Formula, Space group, System, Functional, E_vac − EF [eV]
SnGe, F-43m, "(111) surface, ending in Ge over Sn", r2SCAN, 4.85
La4In3, "R-3, No. 148", "(11-20) surface, 14.6 Å thick", r2SCAN, 2.66